1. La₂Zn₂Si₃ (Cmcm): DFT (r2SCAN) g(E_F) 0.35 per eV per atom